Computed values

With r²SCAN, we obtain for cubic LiAlSi (lithium aluminum silicide) (F-43m, no. 216) a ρ<sub>calc</sub> of 1.99 g/cm^3, an energy relative to competing phases of -102 meV/atom and a cohesive energy E<sub>c</sub> of 3.54 eV/atom.
Calculations on orthorhombic AsCNb<sub>3</sub> (Cmcm, no. 63) (lattice parameters set to V<sub>3</sub>CAs values) with GGA-PBEsol yield a theoretical E<sub>gap</sub> of 0.00 eV.
With r2SCAN+rVV10, we obtain for monoclinic Co<sub>3</sub>Ag<sub>3</sub>Sb<sub>4</sub> (cobalt silver antimonide) (Pm, no. 6) (ISPIN = 1) a ρ<sub>calc</sub> of 9.19 g/cm^3, a cohesive energy E<sub>c</sub> of 3.58 eV/atom and a DOS(E<sub>F</sub>) of 0.44 per eV per atom.
Calculations on N vacancy in β-TaON (P21/c) with r2SCAN with HSE06 band edges (remark: further charges may be stable) yield an emission FWHM at room temperature for hole capture in charge state +1 of 0.46 eV.